First-principles data

At the r2SCAN meta-GGA level, L21 Cu2ZnAl in Fm-3m shows a formation energy per atom of -0.18 eV/atom. According to r2SCAN meta-GGA, Pd2Rh4Zr2B in I4/mmm, tetragonal has a formation energy per atom of -0.85 eV/atom.